[DFT (PBEsol)] zircon-type thorium germanate, uniaxially strained by -1% along [100]: static dielectric constant = 14.2
[DFT (PBE)] L12 TiPd3: lowest optical phonon frequency at Γ (imaginary shown as negative) = 133.6 cm^-1